DFT results

Compound & Space group & Functional & Result & measured \\
\hline
SnSe & P2$_1$/m & r²SCAN+rVV10 shifted to the HSE06 gap & index of refraction at 589 nm for light polarized perpendicular to the ab-plane 4.89; n (E ∥ a, λ = 589 nm) 5.29; refractive index n$_b$ at 589 nm 5.76 & SnSe (Pnma): refractive index 3.8 (at 589 nm) \\
C$_{18}$H$_{16}$CuNa$_2$O$_{16}$ & P$\bar{1}$ & r²SCAN+rVV10 shifted to the HSE06 gap & n(589 nm) at 7° from the b axis 1.56; 589 nm refractive index along an indicatrix axis inclined at 29° to a 1.80; RI at 589 nm (19° from the c axis) 1.89 & - \\
Ta$_2$Mg$_2$O$_7$ & P$\bar{1}$ & r²SCAN shifted to the HSE06 gap & 589 nm refractive index along an indicatrix axis inclined at 28° to a 1.91; n(589 nm) at 45° from the b axis 1.94; RI at 589 nm (33° from the c axis) 1.96 & - \\
MgBiLiO$_4$ & Imma & r²SCAN shifted to the HSE06 gap & n (E ∥ a, λ = 589 nm) 1.96; refractive index n$_b$ at 589 nm 2.04; refractive index along the c axis at 589 nm 2.14 & - \\